{"formula": "NiHf4S8", "sg": "C2/m", "xc": "DFT (r2SCAN)", "minimum Ni–S interatomic distance [angstrom]": 2.47, "minimum Hf–S interatomic distance [angstrom]": 2.50}
{"formula": "BaPdAl", "sg": "P4/nmm", "xc": "r²SCAN+rVV10", "mean Bader atomic volume of barium [Å3]": 34.8, "mean Bader atomic volume of palladium [Å3]": 37.2, "mean Bader atomic volume of aluminum [Å3]": 9.9}